hybrid DFT (HSE06) run on sodium yttrium orthosilicate in Pnma, No. 62 finished: high-frequency dielectric constant = 2.78, n = 1.67, n_max − n_min = 0.040, sub-gap reflectivity R = 0.062, electronic polarizability volume = 8.14 Å³ per formula unit [measured: NaYSiO4 (hexagonal): refractive index 1.804 (at 589 nm, along c)]